| formula | space group | case | theory | remark | result | experiment |
|---|---|---|---|---|---|---|
| CaMn2O(PO4)2 | Pnma | - | r²SCAN+U | - | closest P–O contact distance 1.53 Å; closest Mn–O contact distance 1.84 Å; closest Ca–O contact distance 2.31 Å | - |
| Sr2Ca6La | P-6m2 | - | DFT-r2SCAN | - | average volume of strontium atoms by Bader partitioning 39.7 Å^3; average volume of calcium atoms by Bader partitioning 39.4 Å^3; average volume of lanthanum atoms by Bader partitioning 65.3 Å^3 | - |
| Ba2Cu2O5 | Pna21, No. 33 | evaluated at temperature T = 600 K | DFT-r2SCAN | - | grain-interior phonon thermal conductivity parallel to a at 100 nm grain size 1.2 W/(m·K); phonon thermal conductivity in the b direction inside one 100 nm grain 1.1 W/(m·K); lattice thermal conductivity κL of an individual 100 nm crystallite along the c axis 1.2 W/(m·K) | - |
| HgS (mercury(II) sulfide) | P3121, No. 152 | - | PET-OMAD-S (machine-learned potential) | doubtful: it includes the strain energy of another functional's geometry | ΔE (vs. P3221 phase) 112.1 meV/atom | - |
| CsKCd2As2 | P4mm | - | r²SCAN+rVV10 shifted to the HSE06 gap | - | theoretical blueshift of the absorption onset from the bandgap 0.14 eV; photon energy at which the direct absorption coefficient reaches 10 μm⁻¹ 2.18 eV; direct absorption coefficient at 589 nm 8.5 per μm; photovoltaic efficiency limit of a 0.5 μm film from direct optical transitions 24.5 % | - |
| Fm-3m MgO(100) on Pbam PbZrO3(001) | - | - | r²SCAN+rVV10 | - | work of interfacial separation 1.97 J m⁻²; d_min (film–substrate) 2.09 Å; interfacial dipole energy 0.00 eV | - |
| MgCu2-type ZrZn2 | - | - | DFT-r2SCAN | - | phonon cutoff frequency 264 1/cm; phonon band centre 151 1/cm; Debye temperature θD from the average phonon frequency 289 K; largest phonon band gap 0 1/cm; ZPE 28.0 meV/atom; specific heat at constant volume at 298 K 0.322 J g⁻¹ K⁻¹ | Debye temperature = 327 K (cubic Laves phase, MgCu2 type, polycrystal, calorimetric, at 0 K, zero field) |
| Y2O2Se (yttrium oxyselenide) | P-3m1, No. 164 | (01-11) facet | r²SCAN+rVV10 | - | valence band maximum below the vacuum level 4.96 eV | - |